[PBEsol] α-titanium, Hf_Ti defect, biaxial ε∥ = +1.6% on (0001), doping level 1/36: a = 2.943 angstrom, cell length c = 4.557 angstrom, avg. dopant–NN distance (12 neighbors) = 2.932 angstrom, relative change in volume per atom = 0.511 %